Simulation summary

compound & space group & theory & isochoric heat capacity C$_{V}$ at T = 50 K [J/(mol K)] & isochoric heat capacity C$_{V}$ at T = 100 K [J/(mol K)] & isochoric heat capacity C$_{V}$ at T = 200 K [J/(mol K)] & isochoric heat capacity C$_{V}$ at T = 298 K [J/(mol K)] & isochoric heat capacity C$_{V}$ at T = 600 K [J/(mol K)] & isochoric heat capacity C$_{V}$ at T = 1000 K [J/(mol K)] & observed \\
\hline
SrMg2FeH8 & P-3m1 & r2SCAN & 20 & 54 & 101 & 139 & 216 & 259 & - \\
Mg$_{2}$V$_{2}$O$_{7}$ & C2/m & r2SCAN & 26 & 79 & 157 & 199 & 249 & 264 & Mg2V2O7 (phase not stated): heat capacity = 201.79 J/(mol K) (298 K) \\
SrRhRuO6 & P312 & r2SCAN & 30.6 & 71.1 & 135.0 & 171.9 & 208.8 & 218.7 & - \\
AlSbO3 & R-3 & r2SCAN+rVV10 & 11.0 & 30.0 & 65.5 & 88.0 & 113.0 & 120.0 & - \\
Ba$_{2}$CuAuO$_{4}$ & P4/mmm & r2SCAN & 53.6 & 105.6 & 156.0 & 176.0 & 192.8 & 196.8 & - \\
CsCl-type MgRh & Pm$\bar{3}$m & r2SCAN & 11.4 & 26.6 & 40.8 & 45.4 & 48.6 & 49.4 & - \\
La4Co3MnO12 & P-1 & r2SCAN+U & 64 & 174 & 332 & 406 & 472 & 488 & - \\
BaPtSn$_{3}$ & I4mm & r2SCAN & 65.5 & 102.5 & 118.5 & 122.0 & 124.0 & 124.5 & - \\
ZrVO$_{4}$ & P2/c & r2SCAN+U & 7.8 & 34.8 & 82.8 & 109.2 & 136.8 & 144.6 & - \\
Ni$_{2}$V$_{2}$O$_{7}$ & P2$_{1}$/c & r2SCAN+U & 22 & 77 & 157 & 199 & 249 & 264 & - \\
SiH$_{2}$ & P2$_{1}$/m & r2SCAN+rVV10 & 9.0 & 15.6 & 28.2 & 38.1 & 53.7 & 63.0 & - \\
AgSiBO$_{4}$ & I$\bar{4}$ & r2SCAN & 20.3 & 44.1 & 80.5 & 107.1 & 148.4 & 163.8 & - \\
NaMo$_{2}$(PO$_{4}$)$_{3}$ & C2 & r2SCAN+U & 50 & 128 & 234 & 297 & 389 & 425 & - \\
BaAl(BO$_{3}$)F$_{2}$ & P$\bar{6}$2c & r2SCAN & 28.0 & 62.4 & 109.6 & 137.6 & 175.2 & 188.8 & - \\
Cu$_{2}$MnGaSe$_{4}$ & I$\bar{4}$ & r2SCAN & 68.8 & 133.6 & 177.6 & 189.6 & 196.8 & 198.4 & - \\
Fe$_{3}$B$_{7}$O$_{14}$ & Cc & r2SCAN+U & 22 & 86 & 216 & 317 & 482 & 550 & - \\